DFT results

SrRu2O6 in P-31m, Ru 3d core level, reference: ruthenium, in space group 194
functional: r2SCAN
initial-state shift: 1.35 eV

tetragonal NaCaVF6 in P42nm, F 1s level, reference: LiF, in space group 225
functional: r2SCAN
initial-state shift: 4.14 eV